MgY2Sc in P4mm, (110) surface plane, 7.4 Å film / HSE06 (remark: doubtful: it includes the strain energy of another functional's geometry) / surface energy 1.03 J/m2
Mo2B3 in Cmcm, (110) surface, ending in Mo over Mo and B / r²SCAN / work function 4.41 eV
La4Ag2O in I4/mmm, neutral La-on-Ag antisite, 35-atom cell, from the pure elements / r²SCAN / formation energy 1.43 eV
ZnBeSe2 in I-42d / r²SCAN / strongest infrared line 483 cm-1 / strongest infrared line's intensity 607 km/mol / total infrared intensity 1380 km/mol / highest polar longitudinal frequency 519 cm-1
BaLa2Sc2O7 in P4_2/mnm, La-on-Sc antisite / r²SCAN with HSE06 band edges / transition level above valence band (+1/0) 0.75 eV / transition level below conduction band (+1/0) 4.58 eV
RbNa2AsS4 in I-42m / r²SCAN+rVV10 / electron density of states mass 0.78 m_e / effective density of conduction states at 300 K 1.7e+19 per cm³ / distance to the next conduction band 2.26 eV / hole mass 2.3 m_e / hole density of states mass 4.5 m_e / effective density of valence states at 300 K 2.4e+20 per cm³
PtI3 in C2/c, Te atom occupying an I lattice site, site 8f at 0.14 0.1 0.12 / r²SCAN+rVV10 with HSE06 band edges / transition level above valence band (+1/0) 0.23 eV / transition level below conduction band (+1/0) 0.77 eV / transition level above valence band (0/-1) 0.83 eV / transition level below conduction band (0/-1) 0.17 eV
La2Ir3Ga in R-3m / r²SCAN / mean Bader charge (La) 1.41 e / mean Bader charge (Ir) -1.05 e / mean Bader charge (Ga) 0.33 e
CsP3O8 in P-3 / r²SCAN / bulk modulus 51 GPa
hexagonal BaAl2O4 in P63, (0001) surface, ending in 3 Al over AlO3, from the bulk band edges / HSE06 / surface electron affinity 1.51 eV
ScMgPtGa in F-43m / HSE06 / calculated band gap 0.00 eV
TiMnNiAl in F-43m / r²SCAN / electrons per atom (filled shells, Ti 3d) 2.9 / band centre from the Fermi level (filled shells, Ti 3d) -2.08 eV / electrons per atom (filled shells, Mn 3d) 6.2 / band centre from the Fermi level (filled shells, Mn 3d) -1.06 eV / electrons per atom (filled shells, Ni 3d) 8.8 / band centre from the Fermi level (filled shells, Ni 3d) -2.67 eV
Mg7Mn5O12 in P3m1 / r²SCAN+U (remark: without LO-TO splitting) / highest zone-center phonon 676 cm-1
CsBH4, (001) film, about 14 Å thick (on the ordered crystal's own axes), with Cl for the outermost H / HISS / calculated smallest direct gap 2.955 eV
NaCaSmBr6 in P-31c / r²SCAN+rVV10 shifted to the HSE06 gap / refractive index at 589 nm (across c) 1.84 / refractive index at 589 nm (along c) 1.82
Zr2Co5AlB2 in P4/mbm, (310) surface plane / r²SCAN / surface energy 2.82 J/m2